Calculated properties

[DFT (PBEsol)] Ga3AlAs2Bi2 (Pmm2) (remark: without LO-TO splitting): top zone-centre optical mode = 324 cm^-1